First-principles data

PbSBr in C2/m by r²SCAN+rVV10 → unit cell volume (12 atoms) 358.6 Å³
Ca₂SiO₄ in P2₁/m by HSE06 hybrid DFT → conventional cell volume 184.7 Å³, number of atoms in the cell 14
V₂RuNiSi₂ in R3m by PET-OMat-S (machine-learned potential) → volume of the conventional unit cell (hexagonal axes, Z = 3) 263.0 Å³
HfSnSe₄ in Pc by DFT (PBEsol) → unit cell volume 276.6 Å³, number of formula units Z 2, volume per atom 23.05 Å³
Ag₆Ni₂RhAu₃ in Cmmm by HISS → volume of the conventional unit cell 385.8 Å³, number of atoms in the cell 24, volume per atom 16.07 Å³
CaScCu₂Ge₂ in P-3m1 by HSE12 → cell volume V 111.1 Å³, number of formula units Z 1
Ag₂CdSiO₄ in I-4 by r2SCAN meta-GGA → unit cell volume 212.6 Å³, number of formula units Z 2
Si2GeC in P-4m2 by r2SCAN meta-GGA → unit-cell volume (4 atoms) 60.25 Å³
In₃Ga₂AlAs₆ in Pmm2 by r2SCAN meta-GGA → unit cell volume 306.2 Å³, number of atoms in the cell 12
Ba2AuAs in R3m by r2SCAN meta-GGA → volume of the unit cell (hexagonal axes) 458.1 Å³, number of atoms in the cell 12
K2Ag2SnSe4 in P2/c by r²SCAN+rVV10 → unit-cell volume 494.6 Å³, number of atoms in the cell 18
Bi₂Sb₂Se₃Te₃ in R3m by PET-OMAD-S+D3(BJ) (machine-learned potential) → volume of the unit cell (hexagonal axes) 842.9 Å³, number of formula units Z 3
Y2CoPtB in P4/mmm by r2SCAN meta-GGA → conventional cell volume (Z = 1) 92.07 Å³, volume per atom 18.41 Å³
K2NiF4-type K₂ZnF₄ by r²SCAN+rVV10 → unit-cell volume 209.9 Å³, number of atoms in the cell 14, volume per atom 14.99 Å³
Mg3Sn in Cmmm by DFT (PBE) → cell volume 186.3 Å³, number of atoms in the cell 8, volume per atom 23.28 Å³
Sn₃S₂Se₂Te₂ in P3m1 by DFT-LDA → conventional cell volume (Z = 1) 226.8 Å³
SrMg₂Bi₂ in P-3m1 by PET-OMat-S (machine-learned potential) → cell volume 164.4 Å³, number of atoms in the cell 5
Ni₂Pd₃ in P4/nmm by r2SCAN meta-GGA → unit cell volume 132.4 Å³, number of formula units Z 2
BaCu₂Se₂ in I4/mmm by DFT (PBE) → unit-cell volume 220.7 Å³, number of atoms in the cell 10
tetragonal zircon BiVO4 in I41/amd by HSE06 hybrid DFT → volume of the unit cell 343.1 Å³, number of formula units Z 4
Mg2RhIn3 in R-3m by DFT (PBEsol) → conventional cell volume (hexagonal axes, 18 atoms) 374.4 Å³, volume per atom 20.80 Å³
ScBi₂SbS₆ in R3m by DFT-LDA → unit cell volume (hexagonal axes, 30 atoms) 687.8 Å³
LaPtSb in Cmcm by r²SCAN+SOC → conventional cell volume 305.9 Å³, number of atoms in the cell 12
HfTa₂N in P4/nmm by PET-OMat-S (machine-learned potential) → unit-cell volume 121.7 Å³, number of formula units Z 2, volume per atom 15.21 Å³
TiNiPtAl in F-43m by HSE06 hybrid DFT → cell volume V 221.6 Å³, number of formula units Z 4
trigonal Li₂ZrF₆ by r2SCAN meta-GGA → cell volume (Z = 1) 97.78 Å³
SnGe₃ in P3m1 by DFT (PBEsol) → unit cell volume 102.5 Å³, number of formula units Z 1
Ni2Ga2Si in P-3m1 by r2SCAN meta-GGA → unit cell volume (Z = 1) 64.95 Å³
MgZnTeSe in R3m by HSEsol → volume of the conventional unit cell (hexagonal axes) 325.1 Å³, number of atoms in the cell 12, volume per atom 27.09 Å³
Ti₂Ga in Cmcm by r²SCAN+SOC → cell volume (Z = 4) 193.1 Å³
Pt₈In₂As in P4/mmm by DFT (PBE) → cell volume (11 atoms) 184.3 Å³
Rb2BaSnI6 in R3 by rev-vdW-DF2 → unit cell volume (hexagonal axes, 30 atoms) 1531 Å³